Computed values

band alignment (HSE06, as a correction to r2SCAN) run on M'-LuTaO4 [P2/c], (010) surface finished: CBO with respect to cubic SiC (HSE06) = 1.27 eV, hole barrier height Φh from cubic-phase SiC (HSE06) = 2.29 eV, HSE06 minimum band offset with respect to cubic SiC = 1.27 eV